At the PET-OMat-S (machine-learned potential) level, monoclinic wolframite-type CuWO4 in P2/c (+3% biaxial strain in the (010) plane) (remark: not the ground state) shows an E(ε) − E(0) of 11.06 meV per atom and an average in-plane stress (tensile positive) of 4.957 GPa.